Computed values

PBE run on Ga₂Co₆Y₃ [Im-3m, cubic] finished: unit-cell volume (Z = 4) = 701.4 Å³, volume per atom = 15.94 Å³
SevenNet-l3i5 (machine-learned potential) run on Mg₃Cd₂Se₂Te₃ [Cm, monoclinic] finished: unit-cell volume (20 atoms) = 646.1 Å³
rev-vdW-DF2 run on aluminium oxybromide [Pca2₁, orthorhombic] finished: unit-cell volume = 243.6 Å³, number of formula units Z = 4
PET-MAD-S 1.6 (machine-learned potential) run on ScHf2N3 [P-3m1] finished: unit-cell volume = 69.23 Å³, number of atoms in the cell = 6
PBEsol run on ZrHfP₂S₂ [Imm2, orthorhombic] finished: unit-cell volume = 206.9 Å³, number of formula units Z = 2
HSE06 run on SnHf₃O₈ [P2, monoclinic] finished: unit-cell volume = 145.9 Å³, number of formula units Z = 1
MACE-MPA-0 (machine-learned potential) run on VTi₂Hf₂N₅ [Imm2, orthorhombic] finished: unit-cell volume = 207.9 Å³, number of formula units Z = 2
SevenNet-l3i5 (machine-learned potential) run on HfSnPb₂O₆ [P4mm, tetragonal] finished: unit-cell volume = 143.8 Å³, number of atoms in the cell = 10
MS2 run on InPt₆Mn [P4/mmm, tetragonal] finished: unit-cell volume = 121.2 Å³, number of atoms in the cell = 8
PBE run on ZnS [P63/mmc] finished: unit-cell volume = 66.98 Å³, number of formula units Z = 2, volume per atom = 16.74 Å³
PBE run on SnTiSr₂O₆ [P4/mmm, tetragonal] finished: unit-cell volume (Z = 1) = 132.3 Å³
r²SCAN run on NaI [Fm-3m] finished: unit-cell volume (Z = 4) = 268.3 Å³, volume per atom = 33.54 Å³
r2SCAN+rVV10 run on Ac₄La [P6₃/mmc, hexagonal] finished: unit-cell volume (10 atoms) = 430.2 Å³
MACE-MPA-0 (machine-learned potential) run on NbSrSbS₆ [P312, trigonal] finished: unit-cell volume = 234.3 Å³, number of atoms in the cell = 9
OFR2 run on CdTm₂S₄ [Fd-3m, cubic] finished: unit-cell volume (56 atoms) = 1344 Å³
SOGGA run on HgMg4STe4 [R3m] finished: unit-cell volume (hexagonal axes) = 930.7 Å³, number of formula units Z = 3, volume per atom = 31.02 Å³